Simulation summary

DD-RSH-CAM with spin-orbit coupling predicts that AsTeS2 (space group P1) has a calculated DD-RSH-CAM minimum direct gap minus fundamental gap of 0.36 eV.